First-principles data

| Formula | Space group | Functional | Result |
|---|---|---|---|
| Ti4AuInN2 | P-6m2 | r2SCAN meta-GGA | superconducting gap 0.041 meV; London penetration depth 71 nm; coherence length 1200 nm; Sommerfeld coefficient with phonon enhancement 14 mJ/(K² mol of formula units); states of both spins at Fermi level 0.53 per eV per atom; plasma energy 3.3 eV |
| Ti2HfZr3Ge2Si | Amm2 | DFT (PBEsol) | formation energy -0.82 eV/atom |
| CuAuSe4 | P21/m | HSE06+SOC | undoped Seebeck coefficient (third, 600 K) -11 μV/K |
| MnV2S4 | C2/m | r2SCAN meta-GGA | energy above hull 1 meV/atom; cohesive energy 4.69 eV/atom; density 3.90 g/cm³ |